Calculated properties

With r²SCAN with HSE06 band edges, we obtain for S$_\text{P}$ in 2-manganese tetraphosphide (2i site at (0.24, 0.83, 0.12), under the growth conditions most favorable for the defect) an energy of formation for net charge 0 with the electron chemical potential at the VBM of 1.12 eV and an energy of formation for net charge -1 with the electron chemical potential at the VBM of 2.63 eV.